Simulation summary

Mn₃Rh₄Ga (I4/mmm) by r2SCAN meta-GGA -> Mn 3d orbital occupancy per atom 5.5, Mn 3d-band center vs. EF (occupied states) -2.83 eV, Rh 4d orbital occupancy per atom 8.5, Rh 4d-band center vs. EF (occupied states) -2.65 eV, Ga 4s orbital occupancy per atom 1.2, Ga 4s-band center vs. EF (occupied states) -7.29 eV
Sc₆IrPt₅ (Cmmm) by r2SCAN meta-GGA -> Sc 3d orbital occupancy per atom 1.8, Sc 3d-band center vs. EF (occupied states) -3.13 eV, Ir 5d orbital occupancy per atom 8.1, Ir 5d-band center vs. EF (occupied states) -2.96 eV, Pt 5d orbital occupancy per atom 9.0, Pt 5d-band center vs. EF (occupied states) -3.87 eV